Calculated properties

Formula & Theory & Remark & Result \\
\hline
Pbcn FeAl₃Si₂ (001) deposited on Fm-3m MgO (100) & r2SCAN+rVV10 & this method failed a lab check: work of separation & work of separation 1.28 J m⁻² \\
P6₃/mmc WSe₂ (0001) deposited on F-43m BeSe (110) & r2SCAN+rVV10 & - & work of separation 0.232 J m⁻²; minimum atom–atom distance between film and substrate 3.49 Å; interface dipole Δ 0.0352 eV \\
Fm-3m K₂S (111) deposited on P6₃/mmc WSe₂ (0001) & r2SCAN+rVV10 & - & work of separation 0.236 J m⁻²; minimum atom–atom distance between film and substrate 3.29 Å; interface dipole Δ -1.02 eV \\
P6₃mc ZnO (10-10) deposited on P3₁21 Se (10-10), lattice match 2 & r2SCAN+rVV10 & - & work of separation 0.444 J m⁻²; minimum atom–atom distance between film and substrate 2.54 Å; interface dipole Δ 0.301 eV \\
Im-3m Ta (100) deposited on C2/c Pd₅B₂ (11-1), lattice match 3 & r2SCAN+rVV10 & - & work of separation 4.45 J m⁻²; minimum atom–atom distance between film and substrate 2.34 Å; contact potential difference Φ(Ta) − Φ(Pd₅B₂) -0.911 eV \\
P2₁3 PtAl (100) deposited on Pmc2₁ AlGaN₂ (010) [wurtzite (10-10)] & r2SCAN+rVV10 & this method failed a lab check: work of separation & work of separation 2.24 J m⁻² \\
I4/mcm Cr₅B₃ (001) deposited on Cmc2₁ SrBi₂Ta₂O₉ (100) & r2SCAN+rVV10 & this method failed a lab check: work of separation & work of separation 3.61 J m⁻² \\
P6₃/mmc Cd (0001) deposited on P6₃mc AlN (0001)A, lattice match 3 & r2SCAN+rVV10 & this method failed a lab check: work of separation & work of separation 1.63 J m⁻² \\
P-4m2 AlGaAs2(112) [zincblende (110)] on P63mc GaN(11-20) & r2SCAN+rVV10 & - & work of separation 1.36 J m⁻²; minimum atom–atom distance between film and substrate 1.89 Å; interface dipole Δ 0.0843 eV \\
Fm-3m PbF₂ (110) deposited on P2/c ZnWO₄ (110) & r2SCAN+rVV10 & - & work of separation 0.585 J m⁻²; minimum atom–atom distance between film and substrate 1.88 Å; interface dipole Δ -2.17 eV \\
Pm-3m PaIr₃ (110) deposited on P-4m2 AlInP₂ (100) [zincblende (110)] & r2SCAN+rVV10 & this method failed a lab check: work of separation & work of separation 3.62 J m⁻² \\
Pna2₁ CdP₂ (010) deposited on P-3m1 ZrSe₂ (0001) & r2SCAN+rVV10 & - & work of separation 0.356 J m⁻²; minimum atom–atom distance between film and substrate 2.71 Å; interface dipole Δ -1.19 eV \\
Pm-3m SrMg (110) deposited on Fd-3m HfW₂ (110) & r2SCAN+rVV10 & - & work of separation 2.35 J m⁻²; minimum atom–atom distance between film and substrate 2.83 Å; contact potential difference Φ(SrMg) − Φ(HfW₂) -0.92 eV \\
P4₂/mnm MoO₂ (100) deposited on P6₃/mmc ZrNi₃ (10-11) & r2SCAN+rVV10 & - & work of separation 2.93 J m⁻²; minimum atom–atom distance between film and substrate 1.87 Å; contact potential difference Φ(MoO₂) − Φ(ZrNi₃) 1.92 eV \\
Fm-3m PbSe (110) deposited on F-43m InAs (110) & r2SCAN+rVV10 & - & work of separation 0.916 J m⁻²; minimum atom–atom distance between film and substrate 2.71 Å; interface dipole Δ -0.330 eV \\
P6/mmm VB₂ (10-11) deposited on P-6m2 TaN (10-11) & r2SCAN+rVV10 & - & work of separation 5.80 J m⁻²; minimum atom–atom distance between film and substrate 2.31 Å; contact potential difference Φ(VB₂) − Φ(TaN) 0.459 eV \\